Computed values

[r2SCAN] NiZrGeAs (P4/nmm): total magnetic moment per formula unit = 0.35 μ_B
[optB88-vdW] Fe3Pt2PdNi2 (Pmmm) (remark: another spin order may be lower): total magnetic moment = 11.04 μB per formula unit